DFT results

| compound | space group | functional | result |
|---|---|---|---|
| Ni2PdCo2 | I4/mmm, no. 139 | DFT-r2SCAN | unit cell volume (Z = 2) 116.1 Å³ |
| Bi2ScAlO6 | R3 | DFT-r2SCAN | unit cell volume (hexagonal axes) 372.9 Å³; number of atoms in the cell 30 |
| HfZr2CN2 | P-3m1 | PET-OMat-S (machine-learned potential) | conventional cell volume (Z = 1) 74.00 Å³; volume per atom 12.33 Å³ |
| HfZrSi2 | P2_1/m, no. 11 | PET-OMAD-S (machine-learned potential) | cell volume V 136.0 Å³; number of formula units Z 2 |
| La2AgZn4Ga3 | P-4m2 | DFT-r2SCAN | cell volume V (10 atoms) 198.3 Å³ |
| Ni2BaSb2O8 | R3, no. 146 | DFT-PBEsol | conventional cell volume (hexagonal axes, 39 atoms) 544.1 Å³; volume per atom 13.95 Å³ |
| Nb10C7 | C2/m, no. 12 | DFT-r2SCAN | unit cell volume (34 atoms) 442.3 Å³; volume per atom 13.01 Å³ |
| CaBa2As2 | Cmc2_1, no. 36 | DFT-PBE | volume of the conventional unit cell (Z = 4) 727.0 Å³ |